Calculated properties

r²SCAN predicts that Co$_{2}$O$_{5}$P (I4$_{1}$/amd) has a magnetic moment of 0.00 μB per formula unit. r²SCAN+rVV10 gives CdBeSe2 (I-42d) a magnetic moment of 0.00 μB/formula unit. r²SCAN gives Be$_{2}$CoW$_{2}$ (Immm) a total magnetic moment of 0.00 μB/formula unit. GGA-PBEsol predicts that Fe$_{3}$Gd$_{4}$MnSi$_{4}$ (I-42m) (remark: another spin order may be lower) has a magnetic moment of 30.52 μB per formula unit. r²SCAN+rVV10 predicts that Cl$_{8}$HgReTl$_{2}$ (P-1) has a total magnetic moment per formula unit of 0.00 μB. r²SCAN gives VMn2Rh3 (Pmmm) a total magnetic moment of 0.49 μB per formula unit. r²SCAN predicts that PtRa$_{2}$ (P6$_{3}$mc) has a magnetic moment of 0.00 μB/formula unit. GGA-PBEsol predicts that CaCd$_{9}$Co$_{2}$ (P6/mmm) (remark: another spin order may be lower) has a net moment of 2.50 μB/formula unit. optB86b-vdW+U predicts that M'-type GdO$_{4}$Ta (remark: other calculations of this phase find no net moment) has a magnetic moment per formula unit of 7.00 μB. r²SCAN gives Ba$_{6}$Cu$_{4}$InLu$_{3}$O$_{10}$Se$_{4}$ (Cm) a net magnetic moment of 0.00 μB per formula unit. r²SCAN gives Au$_{4}$MnSc (P4/mmm) a net moment of 0.00 μB/formula unit. HSE predicts that O$_{2}$W (Pbcn) has a net magnetic moment of 0.00 μB/formula unit. r²SCAN predicts that In$_{2}$OSc$_{4}$ (I4/mmm) has a magnetic moment of 0.00 μB per formula unit. r²SCAN predicts that Ho$_{2}$Ni$_{2}$Pb (Cmmm) (remark: 4f moments left out) has a magnetic moment per formula unit of 0.00 μB. r²SCAN gives PbTiO4 (I41md) a total spin moment per formula unit of 0.00 μB. r²SCAN predicts that D03 Fe$_{3}$Ga has a total magnetic moment of 7.63 μB per formula unit. GGA-PBEsol gives Bi$_{2}$CrV (P-3m1) (remark: another spin order may be lower) a net magnetic moment of 4.74 μB per formula unit. r²SCAN gives CrNbSi (Pnma) a net magnetic moment of 0.00 μB per formula unit. r²SCAN predicts that RuAlB (Cmcm) has a total spin moment per formula unit of 0.00 μB. r²SCAN+rVV10 predicts that CuNSc$_{3}$ (Pm-3m) has a net moment per formula unit of 1.19 μB. r²SCAN gives AgCa$_{2}$O$_{6}$Os (R3) a magnetic moment of 1.0 μB/formula unit. r²SCAN+rVV10 predicts that As$_{2}$Fe$_{3}$ (P-6m2) has a total magnetic moment of 7.51 μB/formula unit. r²SCAN predicts that Ag$_{2}$Cu$_{2}$O$_{3}$ (I4$_{1}$/amd) has a total magnetic moment per formula unit of 0.00 μB. r²SCAN gives CsHf$_{2}$LaO$_{6}$ (Pmc2$_{1}$) a net magnetic moment of 0.00 μB/formula unit.